{"formula": "BiLiNa3Cs2As", "sg": "Pm, #6", "xc": "r²SCANh", "conventional cell volume [Å³]": 284.9, "number of formula units Z": 1}
{"formula": "VHfMoC3", "sg": "P-3m1", "xc": "DFT-r2SCAN", "conventional cell volume [Å³]": 126.1, "number of atoms in the cell": 12}